{"formula": "α-Al", "xc": "PW91", "volume of the unit cell [Å³]": 66.46, "number of atoms in the cell": 4}